Simulation summary

- μ-Ta₆Fe₇: DFT-PBE (remark: other calculations of this phase find no net moment) net magnetic moment 8.79 μB/formula unit
- YV₈Ni₄ [I4/mmm, #139]: DFT-PBE net magnetic moment 0.01 μB/formula unit
- Co6Ni2Si3Ge [Pm]: SCAN (remark: another spin order may be lower) net magnetic moment 4.55 μB/formula unit
- TiTaN₃ [Cmcm, #63]: DFT (r2SCAN) net magnetic moment 0.00 μB/formula unit